First-principles data

Compound	Space group	System	Theory	Remark	Result
YAG (Y3Al5O12)	Ia-3d	interstitial Al, in the growth that favours it most	r²SCAN with HSE06 band edges	further charges may be stable	formation energy with Fermi level at valence band top (charge +3) -8.49 eV; formation energy with Fermi level at valence band top (charge +2) -3.42 eV; formation energy with Fermi level at valence band top (charge +1) 1.96 eV
TaAu2	I4/mmm	-	r2SCAN	-	shear modulus 54.9 GPa; Young's modulus 150 GPa; Poisson ratio 0.36; density 18.3 g/cm³; hydrostatic bulk modulus 182 GPa; universal anisotropy index 0.40
Ca2RuPdN	P4/mmm	-	r2SCAN	-	plasma frequency 5.57 eV; rms Fermi velocity 7.32 ×10⁵ m/s; resistivity times mean free path 11.9 ×10⁻¹⁶ Ω m²; lowest plasma frequency 4.90 eV; highest plasma frequency 6.71 eV; resistivity times mean free path along best axis 8.19 ×10⁻¹⁶ Ω m²
TiMoTe4	Pmn21, no. 31	-	r²SCAN+D4	-	density 6.56 g/cm³; states at Fermi level 0.463 per eV per atom
K3Bi2NpS6	C2/m, no. 12	-	r²SCAN+rVV10	-	energy above hull 0.0 meV/atom; cohesive energy 3.89 eV/atom; density 4.96 g/cm³; formation energy with spin-orbit coupling -1.210 eV/atom
YRhGe2	Immm, no. 71	n-type conduction	r²SCAN + SOC	The undoped crystal's own electrons and holes change the coefficient by 10 μV/K or more up to 10²¹ per cm³ at 300 K, up to 10²¹ at 600 K and up to 10²¹ at 900 K, and the second set's often at heavier doping and lower temperature too. Those values hang on the overlap, and on giving electrons and holes the same relaxation time	Seebeck coefficient at 600 K (doping 1e+18 per cm³) -5 μV/K; Seebeck coefficient at 600 K (doping 1e+19 per cm³) -5 μV/K; Seebeck coefficient at 600 K (doping 1e+20 per cm³) -6 μV/K; Seebeck coefficient at 600 K (doping 1e+21 per cm³) -7 μV/K
LaYNi2Ga2	P-3m1, no. 164	-	r2SCAN	-	plasma frequency 4.14 eV; rms Fermi velocity 3.65 ×10⁵ m/s; resistivity times mean free path 11.4 ×10⁻¹⁶ Ω m²; lowest plasma frequency 3.26 eV; highest plasma frequency 4.52 eV; resistivity times mean free path along best axis 10.3 ×10⁻¹⁶ Ω m²
La2AgAl3Ge4	P-4m2, no. 115	-	r2SCAN	-	elastic constant (C11) 107 GPa; elastic constant (C12) 64.9 GPa; elastic constant (C13) 52.8 GPa; elastic constant (C33) 139 GPa; elastic constant (C44) 34.0 GPa; elastic constant (C66) 6.8 GPa
CaAlO(BO3)	Ccc2, no. 37	temperature: 300 K	r2SCAN	-	median free path (heat carriers) 25 nm; median speed (heat carriers) 3.4 km/s; median lifetime (heat carriers) 6.7 ps
Zn2Mo3O8	P63mc, no. 186	temperature: 600 K	r²SCAN+U	-	lattice thermal conductivity (a) 5.5 W/(m K); lattice thermal conductivity (b) 5.5 W/(m K); lattice thermal conductivity (c) 3.4 W/(m K)
LiPr2(CN2)2F3	C2/c, no. 15	temperature: 300 K	r2SCAN	-	lattice thermal conductivity within one 100 nm grain (a) 1.9 W/(m K); lattice thermal conductivity within one 100 nm grain (b) 1.9 W/(m K); lattice thermal conductivity within one 100 nm grain (c) 1.9 W/(m K)
W2MoAl	P42/mmc, no. 131	point defect Cd_Al, on 1 of 8 sublattice sites	r2SCAN	-	lattice constant a 5.001 Å; lattice constant c 4.933 Å; mean distance from the doped site to its 12 nearest neighbours 2.823 Å; change in volume per atom 0.862 %
Ca2LaAgF8	I4/mmm, no. 139	temperature: 300, mass of: Ag, mass: 300.0	Boltzmann equation in r²SCAN, with Ag's mass set to 300	-	share of the lattice thermal conductivity that is tunnelling between modes at 300 K by the Boltzmann equation in r2SCAN, with one element's mass changed 20.92 %; share of the heat-carrying phonons' scattering that is by four-phonon collisions at 300 K by the Boltzmann equation in r2SCAN, with one element's mass changed 12.9 %; free path beyond which half of the heat is carried at 300 K by the Boltzmann equation in r2SCAN, with one element's mass changed 9.4 nm; lattice thermal conductivity along a at 300 K by the Boltzmann equation in r2SCAN, with one element's mass changed 2.24 W/(m K); lattice thermal conductivity along b at 300 K by the Boltzmann equation in r2SCAN, with one element's mass changed 2.24 W/(m K); lattice thermal conductivity along c at 300 K by the Boltzmann equation in r2SCAN, with one element's mass changed 2.19 W/(m K)
MgZn2WN4	I-42m, no. 121	p-type carriers	r²SCAN + SOC	-	Seebeck coefficient at 300 K (doping 1e+18 per cm³) 525 μV/K; Seebeck coefficient at 300 K (doping 1e+19 per cm³) 332 μV/K; Seebeck coefficient at 300 K (doping 1e+20 per cm³) 183 μV/K; Seebeck coefficient at 300 K (doping 1e+21 per cm³) 107 μV/K
Ge4Si5C3	Cm, no. 8	at a pressure of 4 GPa	PBEsol	doubtful: this method may have relaxed the cell to another structure than the given one	volume 17 Å³ per atom
YInO3	P63/mmc, no. 194	-	HSE06	-	electronic permittivity 3.76; refractive index 1.94; birefringence 0.012; reflectance below the gap 0.102; electronic polarisability 8.08 Å³ per formula unit
hexagonal GaN	-	point defect Zr_Ga, Δμ at the growth limit of lowest defect ΔH_f	r²SCAN with HSE06 band edges	further charges may be stable	formation energy with Fermi level at valence band top (charge +1) -0.87 eV; formation energy with Fermi level at valence band top (charge 0) 2.30 eV
PtSe2/SnS2 vdW heterojunction	-	-	r²SCAN+rVV10 with HSE06 band edges	this method failed a lab check: barrier for holes	hole barrier from the lower sheet into the upper -1.532 eV
Sr2SnGe2	Cmmm, no. 65	-	r2SCAN	-	width of hyperbolic range 0.00 eV; mean interband ε2 from 800 to 2500 nm 22
LaTcRhSi2	I-4m2	-	r2SCAN	-	resistivity times mean free path along worst axis 26.8 ×10⁻¹⁶ Ω m²
YAlO3(001)/CaMnO3(001) interface	-	-	r²SCAN+rVV10	-	work of separation 3.69 J/m²; shortest distance across 1.90 Å; interface dipole 0.213 eV
BaIr2As2	I4/mmm, no. 139	-	r2SCAN	-	formation energy -0.8 eV per atom
Sc2GeTe4	C2/m, no. 12	-	HSE06	-	lattice constant a 15.51 Å; lattice constant b 4.154 Å; lattice constant c 7.231 Å; density 5.337 g/cm³; mean distance to the nearest neighbour 2.914 Å; β of the conventional cell 116.0 °
hollandite-type KRu4O8	-	-	r2SCAN	-	shear modulus 53 GPa